Formula  Symmetry  Case  Method  Remark  Result
trigonal Ba2PbBr3I3  P3  -  PET-OMAD-S (machine-learned potential)  -  ΔEf -1.7 eV/atom
Zn2Ga2Al3  C2/m  (100) surface, 11.4 Å film  BLYP  -  WF 3.7 eV
MgZn4Te4S  I-4  -  PET-MAD-S 1.6 (machine-learned potential)  -  mean atomic volume 27 Å³/atom
ThFe2Al10  Cmcm  -  r2SCAN meta-GGA  -  worst-axis ρ0λ 57.6 ×10⁻¹⁶ Ω m²
tetragonal Tl2HgSnSe4  I-42m  -  r²SCAN and r²SCAN+rVV10  signs depend on the cell's orientation  lattice-mediated part of the Pockels coefficient r63 -2.16 pm/V; lattice-mediated part of the Pockels coefficient r41 -1.54 pm/V
rhombohedral Rb3NpPu3S8  R-3m  237Np Mössbauer parameters  r²SCAN+rVV10  -  neptunium isomer shift referenced to NpAl2 1 mm/s
trigonal BaInNpO6  P-31c  -  r2SCAN meta-GGA  -  6d orbital population per Np atom (occupied states) 1.7; barycentre of the filled part of the Np 6d band referenced to the valence band edge Ev -3.14 eV; 5f orbital population per Np atom (occupied states) 3.5; barycentre of the filled part of the Np 5f band referenced to the valence band edge Ev -1.80 eV; 2p orbital population per O atom (occupied states) 4.7; barycentre of the filled part of the O 2p band referenced to the valence band edge Ev -1.80 eV
orthorhombic Ba3ThSe7  Imm2  -  r²SCAN+rVV10  -  density of states effective mass for electrons 1.6 m₀; 300 K effective density of conduction-band states NC 5.2e+19 per cm³; energy separation to the next conduction band 0.78 eV; hole mass 1.6 m₀; mh* (DOS) 2.9 m₀; Nv at room temperature 1.3e+20 per cm³
orthorhombic TaSbV2O10  Amm2  -  DFT (PBEsol)  -  electron effective mass m* 1.99 m₀
tetragonal V3PdPt12  P4/mmm  -  r2SCAN meta-GGA  -  rigidity modulus 100 GPa; E 265 GPa; Poisson's ratio (μ) 0.32; theoretical density 18.2 g/cm3; K 250 GPa; A^U 0.26
RaLu2F8  C2/m  -  r²SCAN shifted to the HSE06 gap  -  E_onset (direct absorption, α = 1/μm) 9.57 eV; computed offset of the absorption onset above the band gap 0.37 eV; E_onset (direct absorption, α = 10/μm) 10.25 eV; α_dir(589 nm) 0.00 per μm; theoretical maximum power conversion efficiency of a 0.5 μm thick solar cell from direct absorption 0.0 %
orthorhombic P4ON6  Pnnm  Cu_i  r²SCAN with HSE06 band edges  further charges may be stable  E(2+/+) - E_VBM 0.59 eV; E_CBM - E(2+/+) 5.43 eV; E(+/−) - E_VBM 3.51 eV; E_CBM - E(+/−) 2.51 eV
tetragonal Al2WO6  P4_2/mnm  temperature: 300, mass of: Al, mass: 96.0  Boltzmann equation in r²SCAN+U, with Al's mass set to 96  -  κC/(κP + κC) at room temperature (phonon BTE, r2SCAN+U, mass substitution on one element) 4.00 %; ratio of four-phonon to total scattering for heat-transporting modes at room temperature in an r2SCAN+U BTE calculation with the mass of one atomic species altered 4.0 %; phonon MFP at 50% κL accumulation at room temperature from the r2SCAN+U BTE with the atomic mass of one element modified 51.2 nm; κL along a at room temperature (r2SCAN+U BTE, one element's mass changed) 14.75 W/m·K; r2SCAN+U phonon thermal conductivity in the b direction at room temperature from the Boltzmann transport equation with one element's atomic mass changed 14.75 W/m·K; κL along c at room temperature (r2SCAN+U BTE, modified mass for one element) 14.98 W/m·K
Co4AuAl5  P4/mmm  -  r2SCAN meta-GGA  -  Bader volume averaged over Co sites 18.4 Å^3; Bader volume averaged over Au sites 22.3 Å^3; Bader volume averaged over Al sites 5.5 Å^3
tetragonal Ti4WPd3  P4/mmm  -  r2SCAN meta-GGA  -  electric field gradient Vzz at W 32.0 ×10²¹ V/m²; (Vxx − Vyy)/Vzz at the W site 0.00
tetragonal NiAsO4  I4_1md  T/K = 600  r²SCAN+U  -  cubic anharmonic force as a percentage of the harmonic force at classical thermal displacements 17; percent 4-phonon contribution to τ⁻¹ of heat-carrying phonons 12; tunnelling contribution as a percentage of thermal conductivity 11
monoclinic FeRu5Sn6  C2/m  -  r2SCAN meta-GGA  -  mean atomic volume 19 Å³/atom
tetragonal CrGeNbO6  P4_2nm  -  r²SCAN+U and HSE06  signs depend on the cell's orientation  piezoelectric stress coefficient e15 0.98 C/m2; piezoelectric stress coefficient e31 0.57 C/m2; piezoelectric stress coefficient e33 0.03 C/m2
orthorhombic ZrGeSe3S  Cmc2_1  -  r²SCAN+rVV10  -  effective hole mass along the crystallographic c axis 0.31 m₀; hole effective mass along the b axis 0.95 m₀; hole effective mass along the a axis 1.1 m₀
olivine MgCoSiO4  -  -  r²SCAN+U and HSE06  -  frequency ω of the strongest infrared-active mode 859 cm-1; band strength A of the most intense IR absorption 768 km/mol; sum of IR intensities 4311 km/mol; max. polar LO freq. 1063 cm-1
monoclinic La2AsN  P2/c  -  r²SCAN+rVV10  -  E(VB) − E(VB−1) 0.00 eV
AuP  Imma  (103) surface  r2SCAN meta-GGA  -  surface energy 0.7 J m-2
monoclinic YSc2ZrS4  P2/m  -  r2SCAN meta-GGA  -  electric field gradient Vzz at Y -0.61 ×10²¹ V/m²; (Vxx − Vyy)/Vzz at the Y site 0.34; electric field gradient Vzz at Zr 0.71 ×10²¹ V/m²; (Vxx − Vyy)/Vzz at the Zr site 0.60; Zr quadrupolar coupling magnitude 3.02 MHz; highest nuclear quadrupole resonance frequency of zirconium 0.854 MHz
orthorhombic ZrCoAu  Cmcm  -  r2SCAN meta-GGA  -  mean atoms-in-molecules (AIM) charge on Zr 1.67 e; mean atoms-in-molecules (AIM) charge on Co -0.81 e; mean atoms-in-molecules (AIM) charge on Au -0.85 e